Ru3Pt5 in Cmmm, no. 65 was studied in PBEsol, where its volume of the conventional unit cell equals 229.6 Å³, its number of atoms in the cell equals 16 and its volume per atom equals 14.35 Å³.
silver niobium oxide in Cmcm, no. 63 was studied in r2SCAN, where its volume of the conventional unit cell equals 484.4 Å³ and its number of atoms in the cell equals 40.
Within r2SCAN, ThPt2Ge2 in P4/nmm, no. 129 is found to have a volume of the conventional unit cell of 190.6 Å³ and a number of formula units Z of 2.
NaLiAl2Te4 in I-42m, no. 121 was studied in r2SCAN+rVV10, where its volume of the conventional unit cell equals 506.2 Å³, its number of formula units Z equals 2 and its volume per atom equals 31.64 Å³.
Sn2GeSi5 in Cmm2, no. 35 was studied in rev-vdW-DF2, where its volume of the conventional unit cell equals 383.7 Å³, its number of formula units Z equals 2 and its volume per atom equals 23.98 Å³.
Co3Ru3Ge2Si in P-62m, no. 189 was studied in PET-OMat-S (machine-learned potential), where its volume of the conventional unit cell (9 atoms) equals 117.4 Å³.
germanium in Cmcm, no. 63 was studied in PBE, where its volume of the conventional unit cell equals 618.1 Å³ and its number of atoms in the cell equals 24.
Within r2SCAN+U+rVV10, Cu2(BF4)F3 in P-1, no. 2 is found to have a volume of the conventional unit cell of 244.8 Å³ and a number of atoms in the cell of 20.
ordered In0.8Al0.2P in R3m, no. 160 was studied in PET-MAD-S 1.6 (machine-learned potential), where its volume of the conventional unit cell (hexagonal axes, 30 atoms) equals 739.2 Å³.
Ag5SbPON in P1, no. 1 was studied in r2SCAN+rVV10, where its volume of the conventional unit cell equals 1202 Å³, its number of formula units Z equals 8 and its volume per atom equals 16.69 Å³.
Within rVV10, In2PbGeTe2 in Cm, no. 8 is found to have a volume of the conventional unit cell of 435.4 Å³, a number of formula units Z of 2 and a volume per atom of 36.28 Å³.
Within PBE, Cs2NaGaAs2 in Ibam is found to have a volume of the conventional unit cell (24 atoms) of 791.8 Å³.
thorium monosilicide in Pm-3m, no. 221 was studied in PBEsol, where its volume of the conventional unit cell (2 atoms) equals 46.16 Å³.
Rb3Y2ScSe6 in C2/m was studied in r2SCAN, where its volume of the conventional unit cell (24 atoms) equals 712.3 Å³ and its volume per atom equals 29.68 Å³.
SrAu in P21/m was studied in r2SCAN, where its volume of the conventional unit cell equals 1176 Å³, its number of atoms in the cell equals 40 and its volume per atom equals 29.41 Å³.
WN in C2/m was studied in PBEsol, where its volume of the conventional unit cell (8 atoms) equals 85.87 Å³.
Ti2NiSi2 in C2/m was studied in r2SCAN, where its volume of the conventional unit cell equals 276.4 Å³, its number of atoms in the cell equals 20 and its volume per atom equals 13.82 Å³.
Within HSE06, MgCdZn2O4 in Pmm2, no. 25 is found to have a volume of the conventional unit cell of 103.6 Å³ and a number of formula units Z of 1.
Within r2SCAN, CuHg2AlTe4 in Pmn21, no. 31 is found to have a volume of the conventional unit cell (16 atoms) of 498.7 Å³.
TaW2 in P63/mmc was studied in EAM (force field), where its volume of the conventional unit cell (Z = 4) equals 213.3 Å³.
Ag3Cu3In2 in Pmm2, no. 25 was studied in PBE, where its volume of the conventional unit cell (Z = 1) equals 134.7 Å³ and its volume per atom equals 16.83 Å³.
Sn2TiSe4S2 in C2/m was studied in rVV10, where its volume of the conventional unit cell equals 443.4 Å³ and its number of atoms in the cell equals 18.
Au4In2SnSb in Pmm2, no. 25 was studied in r2SCAN, where its volume of the conventional unit cell (Z = 1) equals 174.5 Å³.
Within PBE, L12 Pd3Ti is found to have a volume of the conventional unit cell of 60.44 Å³ and a number of formula units Z of 1.